First-principles data

We ran r²SCAN+rVV10 on CrAsS4 (space group C2/m, #12) and found that its energy above the convex hull is 67 meV atom⁻¹, its cohesive energy (E_coh) is 3.63 eV atom⁻¹ and its crystallographic density D_x is 3.66 g/cm3. When AgCoS2 (space group P6_3/mmc, #194) is calculated with r²SCAN (remark: without LO-TO splitting), the maximum zone-center phonon frequency (no LO-TO splitting) is 415 cm⁻¹. We ran HSE06 on TiIr5P (space group P4/mmm, #123) (at the lattice parameters of TiPt5P) and found that its lowest ω_opt(Γ) (< 0 if imaginary) is 87.21 cm⁻¹. We ran r²SCAN+D4 on AsPSe3 (space group Pnn2, #34) and found that its volume is 26.4 Å3/atom. When Na2Mg3(SO4)3(OH)2·4H2O (space group Cmc2_1, #36) is calculated with r²SCAN, the shear modulus G is 17.4 GPa, the tensile modulus is 38.7 GPa, the Poisson's ratio σ is 0.11, the crystallographic density D_x is 2.34 g/cm3, the hydrostatic bulk modulus is 10.4 GPa and the universal anisotropy index A^U is 3.8. We ran r²SCAN with spin–orbit coupling on NbS2Br2 (space group P-1, #2) and found that its intrinsic carrier density at 900 K is 1.6e+16 cm^-3. We ran r²SCAN on AgPaVS4 (space group Imma, #74) and found that its energy above the convex hull is 0.0 meV atom⁻¹, its cohesive energy (E_coh) is 5.02 eV atom⁻¹, its crystallographic density D_x is 5.65 g/cm3 and its ΔE_f with SOC is -1.350 eV atom⁻¹. When AuSbCl6 (space group P-1, #2) is calculated with r²SCAN+rVV10 shifted to the HSE06 gap, the theoretical optical absorption onset relative to E_g is 0.26 eV, the optical absorption edge at 10 μm⁻¹ (direct transitions only) is 2.21 eV, the optical absorption coefficient for vertical transitions at a wavelength of 589 nm is 0.00 per μm and the theoretical maximum power conversion efficiency of a 0.5 μm thick solar cell from direct absorption is 17.0 %. We ran r²SCAN with spin–orbit coupling on Ti4MoCo5 (space group P4/mmm) and found that its Mo orbital magnetic moment (spin quantization axis along c) is -0.019 μB. When Ta2CrSi6 (space group C222, #21) is calculated with r²SCAN, the ⟨q_Bader⟩(Ta) is 0.90 e, the ⟨q_Bader⟩(Cr) is 0.61 e and the ⟨q_Bader⟩(Si) is -0.40 e. When ScMn6P4 (space group P-6m2) is calculated with r²SCAN, the largest local spin moment inside an integration sphere is 2.87 μB. We ran GGA-PBEsol on ScVO3 (space group R3c) and found that its electronic density of states near the Fermi level (within about 0.4 eV) is 0.474 states/eV per atom, its spin polarisation near the Fermi level is 94.54 %, its VRH shear modulus G is 75.84 GPa, its isotropic Young's modulus in the Voigt–Reuss–Hill (VRH) scheme is 202.9 GPa, its maximum zone-centre vibrational frequency of the computational cell is 569.4 cm⁻¹ and its highest spin moment of any atom is 1.517 μB.